| crystal | space group | method | result |
|---|---|---|---|
| chalcopyrite MgSiAs2 | - | PBEsol | cell volume V (16 atoms) 374.2 Å³ |
| trigonal Zn3SeTe2 | P-3m1, No. 164 | PBEsol | cell volume V 127.3 Å³; number of atoms in the cell 6 |
| triclinic LiYMo2O8 | P-1, No. 2 | r2SCAN | cell volume V (Z = 2) 311.0 Å³ |
| monoclinic Ti4CN3 | C2/m, No. 12 | PBEsol | cell volume V 151.0 Å³; number of atoms in the cell 16; volume per atom 9.436 Å³ |
| monoclinic ZnAu2F8 | C2/m, No. 12 | rVV10 | cell volume V (Z = 2) 311.2 Å³ |
| CdI2-type SnSe2 | - | vdW-DF3-opt2 | cell volume V (Z = 1) 78.00 Å³ |
| orthorhombic W3Rh5 | Amm2, No. 38 | HSE12 | cell volume V 225.4 Å³; number of atoms in the cell 16; volume per atom 14.09 Å³ |
| trirutile-type MgTa2O6 | - | HSE06 | cell volume V (18 atoms) 204.9 Å³; volume per atom 11.38 Å³ |